Computed values

According to r2SCAN+rVV10 shifted to the HSE06 gap, C9H18N4O2 in P-1 has an index of refraction at 14° to the a-axis for a wavelength of 589 nm of 1.62, a refractive index n at 46° from [010] (λ = 589 nm) of 1.63 and a principal index of refraction at λ = 589 nm with vibration direction 40° from c of 1.70.
According to r2SCAN with spin–orbit coupling, holes in Hg4Te3Se in Pmn21 (remark: The undoped crystal's own electrons and holes change the coefficient by 10 μV/K or more up to 10¹⁹ per cm³ at 300 K, up to 10²⁰ at 600 K and up to 10²⁰ at 900 K, and the second set's often at heavier doping and lower temperature too. Those values, of which some even have their sign reversed, hang on the gap, and on giving electrons and holes the same relaxation time. r2SCAN usually makes a gap too narrow. HSE06 gives these bands no gap) has a thermoelectric power at 300 K and a carrier density of 1e+18 cm⁻³ of -55 μV/K, a thermoelectric power at 300 K and a carrier density of 1e+19 cm⁻³ of 120 μV/K, a thermoelectric power at 300 K and a carrier density of 1e+20 cm⁻³ of 100 μV/K and a thermoelectric power at 300 K and a carrier density of 1e+21 cm⁻³ of 22 μV/K.
At the r2SCAN with HSE06 band edges level, Co_Ta in Sr2CoTaO6 in Fm-3m, #225 (in the growth that favours it most) (remark: further charges may be stable) shows a formation energy at the VBM for charge state 0 of 2.42 eV, a formation energy at the VBM for charge state -1 of 3.03 eV, a formation energy at the VBM for charge state -2 of 5.15 eV and a formation energy at the VBM for charge state -3 of 8.01 eV.
According to PBEsol, Au3NbSeTe3 in R3m (remark: doubtful) has a static dielectric constant of 11.6.
At the r2SCAN+rVV10 level, MnPSe3 in C2/m, #12 (at 600 K) shows a lattice contribution to the thermal conductivity parallel to a of 2.4 W/m-K, a b-axis lattice thermal conductivity of 2.2 W/m-K and a κL,c of 0.82 W/m-K.
At the r2SCAN+rVV10 level, C6H18Cl4N2Pt in P21/c, #14 shows a B/G ratio of 1.69, a longitudinal speed of sound of 3.06 km/s, a transverse wave speed cT of 1.76 km/s, an average sound velocity of 1.95 km/s, a characteristic Debye temperature Θ of 269 K and a κL,min of 0.79 W/m-K.
At the r2SCAN+rVV10 with HSE06 band edges level, Mg on Ga's site in CdGa4Sb4Se in R3m (site 3a at 0 0 0.4) shows an acceptor level (0/-) above Ev of 0.03 eV and an acceptor level (0/-) below Ec of 0.77 eV.
At the evGW0@r2SCAN level, Sc2GaAlN4 in I-4, #82 (+3% uniaxial strain along [110]) shows a calculated minimum direct band gap of 4.365 eV.
According to r2SCAN with spin–orbit coupling, p-type conduction in Ca2RuH6 in Fm-3m, #225 (remark: The holes are so heavy that they may hop rather than move in bands, which the calculation assumes) has a thermoelectric power at 900 K and a carrier density of 1e+18 cm⁻³ of 958 μV/K, a thermoelectric power at 900 K and a carrier density of 1e+19 cm⁻³ of 760 μV/K, a thermoelectric power at 900 K and a carrier density of 1e+20 cm⁻³ of 562 μV/K and a thermoelectric power at 900 K and a carrier density of 1e+21 cm⁻³ of 365 μV/K.
According to r2SCAN, PuRu3C in Pm-3m, #221 has a ruthenium electric field gradient (Vzz) of -5.63 ×10²¹ V/m², an EFG asymmetry parameter η at the Ru site of 0.02, an absolute value of the nuclear quadrupole coupling constant of ruthenium of 62.6 MHz, a highest ν_NQR(Ru) of 18.8 MHz and a carbon electric field gradient (Vzz) of -0.02 ×10²¹ V/m².
According to r2SCAN, amorphous La0.4Si0.37Y0.17Ti0.06O1.02N0.46 (remark: a learned potential made the glass) has a formation energy per atom of -2.797 eV atom⁻¹.
According to r2SCAN, Ga2SbP in I-42d, #122 has a clamped-ion dielectric permittivity ε(∞) of 12.2, an ionic part of the relative permittivity of 1.78, a refractive index of 3.50, a birefringence Δn of 0.005, a R (below Eg) of 0.308 and an αe of 18.2 Å³ per formula unit.
At the r2SCAN level, CoSn2 on top of SiGe(110) shows an interface energy E_int of 0.80 J/m².
According to HSE06, NdAlSi2 in P-3m1, #164 has a DOS within ~0.4 eV of EF of 0.274 states/eV per atom, a spin polarization near the Fermi level of 5.17 % and a largest local spin magnetic moment μ_spin of 3.045 μB.
According to HSE06, AgAuF5 in P-1, #2 has a calculated Eg^dir of 2.51 eV.
At the r2SCANh level, Li2Ba6Ti16O39 in C2/m, #12 shows an average volume per atom of 12.6 Å3/atom.